## Ni8Mg in I4/mmm
hybrid DFT (HSE06) results
net spin moment: 0.62 μ_B/atom